According to r2SCAN, Au<sub>5</sub>Sn<sub>2</sub> in P4/mmm has a unit-cell volume of 143.0 Å³ and a number of atoms in the cell of 7.

According to r2SCAN, Sc<sub>2</sub>Ir<sub>3</sub>In<sub>2</sub> in Cm has a unit-cell volume (Z = 2) of 258.8 Å³.

According to r2SCAN, ThCr2Si2-type PuCo<sub>2</sub>Si<sub>2</sub> has a unit-cell volume of 146.6 Å³ and a number of atoms in the cell of 10.

According to r2SCAN, alpha-MgSO<sub>4</sub> has a unit-cell volume of 264.7 Å³ and a number of atoms in the cell of 24.

At the PET-OMat-S (machine-learned potential) level, HfZrGeSi3 in C2 shows a unit-cell volume (12 atoms) of 203.1 Å³.

According to PBEsol, CrGa in P2<sub>1</sub>3 (remark: not the ground state; doubtful) has a unit-cell volume of 104.4 Å³ and a number of formula units Z of 4.

At the r2SCAN+rVV10 level, fluorite-type HgF<sub>2</sub> shows a unit-cell volume (Z = 4) of 168.2 Å³ and a volume per atom of 14.02 Å³.

According to r2SCAN+rVV10, Hf<sub>4</sub>Rh<sub>4</sub>Hg<sub>3</sub> in I4mm has a unit-cell volume of 404.1 Å³ and a number of formula units Z of 2.

At the r2SCAN+U level, La<sub>2</sub>CrO<sub>2</sub>I<sub>4</sub> in P2<sub>1</sub>/m shows a unit-cell volume of 557.8 Å³, a number of formula units Z of 2 and a volume per atom of 30.99 Å³.

At the PET-OMat-S (machine-learned potential) level, InAl<sub>3</sub>As<sub>4</sub> in Amm2 shows a unit-cell volume of 399.0 Å³, a number of formula units Z of 2 and a volume per atom of 24.94 Å³.

At the r2SCAN level, CuAg<sub>5</sub> in Cmmm shows a unit-cell volume (12 atoms) of 196.3 Å³ and a volume per atom of 16.36 Å³.

According to MS1, SnGe in P-6m2 has a unit-cell volume of 233.2 Å³, a number of formula units Z of 4 and a volume per atom of 29.15 Å³.

At the SevenNet-l3i5 (machine-learned potential) level, Ba<sub>2</sub>SnTiO<sub>6</sub> in P4/mmm shows a unit-cell volume of 139.0 Å³ and a number of atoms in the cell of 10.

According to MACE-MPA-0 (machine-learned potential), Ba<sub>2</sub>AlAu in Amm2 has a unit-cell volume (Z = 2) of 286.7 Å³.

At the MACE-MPA-0 (machine-learned potential) level, InVO<sub>4</sub> in I4<sub>1</sub>/a shows a unit-cell volume (24 atoms) of 275.0 Å³.

According to r2SCAN+SOC, Zr<sub>3</sub>In<sub>2</sub>Al in P4/mmm has a unit-cell volume (6 atoms) of 126.2 Å³ and a volume per atom of 21.03 Å³.

At the revTPSS level, Cs4Te3Se in Pm shows a unit-cell volume (8 atoms) of 353.6 Å³.

According to r2SCAN, La<sub>4</sub>ZrN<sub>4</sub> in R-3m has a unit-cell volume (hexagonal axes) of 513.5 Å³ and a number of atoms in the cell of 27.

At the PBEsol level, Y<sub>4</sub>Cd<sub>3</sub>Hg in Im-3m shows a unit-cell volume (16 atoms) of 398.9 Å³ and a volume per atom of 24.93 Å³.

According to HSE06, elpasolite-type K<sub>2</sub>NaGaF<sub>6</sub> in Fm-3m has a unit-cell volume of 571.6 Å³ and a number of atoms in the cell of 40.

At the PBE+D3(BJ) level, Ge3SnC4 in P3m1 shows a unit-cell volume of 126.6 Å³ and a number of formula units Z of 1.

According to r2SCAN, Sc<sub>4</sub>CBi<sub>2</sub> in I4/mmm has a unit-cell volume (Z = 2) of 306.8 Å³.

At the HSE06+D3(BJ) level, Sn<sub>4</sub>Se<sub>3</sub>S<sub>3</sub> in P2/m shows a unit-cell volume of 232.2 Å³ and a number of formula units Z of 1.

According to r2SCAN, InTaSe<sub>4</sub> in P2/c has a unit-cell volume (12 atoms) of 299.5 Å³ and a volume per atom of 24.96 Å³.